ZnTe(110)/NiFe2O4(100) [spinel (110)] junction | r2SCAN+rVV10 with HSE06 band edges | valence band step from the substrate to the film 1.22 eV | conduction band step from the substrate to the film 0.74 eV
CdTa(BF4)F6 (P21/c) | r²SCAN | calculated lowest direct bandgap including spin-orbit interaction 6.66 eV